Calculated properties

Ta on amorphous HfO2
functional: r2SCAN with HSE06 band edges
remark: a learned potential made the glass; doubtful
p-type barrier height: 4.13 eV